First-principles data

Crystal, Space group, System, Functional, Result
cesium manganese tin selenide (Cs2MnSnSe4), Fddd, -, r²SCAN+rVV10, calculated least direct gap 1.78 eV; calculated band gap with spin-orbit coupling 1.77 eV
rubidium uranium tantalum sulfide (Rb2UTaS6), R-3m, -, r²SCAN+rVV10, calculated least direct gap 0.37 eV; calculated band gap with spin-orbit coupling 0.40 eV
Ti3VTe8, R-3m, -, HSE, calculated band gap 0.00 eV
intermetallic LuPdGa, Pnma, -, "the Boltzmann equation for a metal (on r²SCAN's electron-phonon coupling, with PBEsol's spin-orbit correction)", "mean free path of electrons at 300 K 4.63 nm; phonon-limited resistivity at 300 K in r2SCAN, with any correction for spin-orbit coupling 34.22 μΩ cm; resistivity at 300 K of a square wire 8 nm wide in r2SCAN, with any correction for spin-orbit coupling 35.0 μΩ cm; Drude lifetime of the electrons at 300 K in r2SCAN, with any correction for spin-orbit coupling 7.5 fs; ratio of the highest to the lowest resistivity by direction in r2SCAN, with any correction for spin-orbit coupling 2.11; phonon-limited resistivity at 300 K along the best direction in r2SCAN, with any correction for spin-orbit coupling 26.41 μΩ cm"
HP-potassium triborate, -, -, r²SCAN shifted to the HSE06 gap, refractive index at 589 nm (at 51° from c) 1.55; refractive index at 589 nm (along b) 1.60; refractive index at 589 nm (at 37° from a) 1.62
C16H11NO, P-1, -, r²SCAN+rVV10, "electrons per atom (filled shells, C 2p) 2.7; band centre from the valence band top (filled shells, C 2p) -4.54 eV; electrons per atom (filled shells, H 1s) 0.6; band centre from the valence band top (filled shells, H 1s) -5.51 eV; electrons per atom (filled shells, O 2p) 4.7; band centre from the valence band top (filled shells, O 2p) -3.59 eV"
FeAsP, Pmn21, 300 K, r²SCAN, median free path (heat carriers) 63 nm; median speed (heat carriers) 3.5 km/s; median lifetime (heat carriers) 18 ps
potassium iron iridium oxide (KFeIrO6), C2, -, HSE, calculated least direct gap 1.77 eV